Simulation summary

| formula | space group | case | method | tensile surface stress averaged over directions [N/m] |
|---|---|---|---|---|
| Heusler Co2NbAl | No. 225 | (111) surface plane, terminated by a half-occupied layer of Al, with Co beneath | r2SCAN meta-GGA | 1.6 |
| Y5Ge6 | No. 65 | (001) surface plane, terminated by a half-occupied layer of Y2Ge4, with Y3Ge2 beneath | r2SCAN meta-GGA | 0.6 |
| CaSn3 | No. 221 | (110) surface plane, terminated by a half-occupied layer of Sn, with CaSn beneath | r2SCAN meta-GGA | 0.4 |
| BaGeSiS4 | No. 11 | (10-1) surface plane, S-terminated, with Ba beneath | r²SCAN+rVV10 | 0.2 |